Calculations on tetragonal WRe₂O₆ [P4₂/mnm] with DFT (r2SCAN) yield a unit cell volume (18 atoms) of 195.7 Å³ and a volume per atom of 10.87 Å³.